Within r2SCAN+rVV10, TiP2S8 (space group P-4n2) is found to have a unit cell volume (Z = 4) of 1056 Å³.
Within r2SCAN, Ni2RhSc4 (space group R-3m) is found to have a conventional cell volume (hexagonal axes) of 373.8 Å³ and a number of atoms in the cell of 21.
Within PBEsol, O4ScSr2 (space group I4/mmm) is found to have a unit cell volume of 205.5 Å³ and a number of formula units Z of 2.
CdCl2-type Cl2Ni was studied in HSEsol, where its unit cell volume (hexagonal axes, Z = 3) equals 190.3 Å³ and its volume per atom equals 21.14 Å³.
GeLi3Pt4 (space group Im-3m) was studied in r2SCAN, where its unit-cell volume equals 208.0 Å³, its number of atoms in the cell equals 16 and its volume per atom equals 13.00 Å³.
Within PET-OMat-S (machine-learned potential), GaAl4N5 (space group Immm) is found to have a unit cell volume of 173.6 Å³ and a number of formula units Z of 2.
Within PBEsol, N5V2Zr3 (space group Immm) is found to have a unit cell volume of 213.8 Å³, a number of atoms in the cell of 20 and a volume per atom of 10.69 Å³.
In12Mg11O44Y10 (space group P1) was studied in r2SCAN, where its conventional cell volume equals 1033 Å³ and its number of atoms in the cell equals 77.
Br2CuF2Sb (space group P4mm) was studied in PBE+D3(BJ), where its cell volume (6 atoms) equals 118.3 Å³.
VCu2 (space group Immm) was studied in HSE06, where its unit cell volume equals 72.77 Å³, its number of formula units Z equals 2 and its volume per atom equals 12.13 Å³.
CdCsLiO2 (space group C2/m) was studied in MACE-MPA-0 (machine-learned potential), where its unit cell volume (20 atoms) equals 365.8 Å³.
O2Sn (space group P3_121) was studied in PBEsol, where its unit cell volume (Z = 3) equals 148.2 Å³.
AsCoMn (space group P4/nmm) was studied in PBEsol, where its cell volume (6 atoms) equals 75.74 Å³ and its volume per atom equals 12.62 Å³.
SrGdMnCrO6 (space group P21) was studied in r2SCAN+U, where its unit cell volume equals 222.0 Å³ and its number of formula units Z equals 2.
Gd3H8Lu4O8Sc (space group P-4m2) was studied in r2SCAN, where its volume of the unit cell (Z = 1) equals 280.8 Å³.
Within PET-OMAD-S (machine-learned potential), LiPt7 (space group Fm-3m) is found to have a unit cell volume (32 atoms) of 465.3 Å³.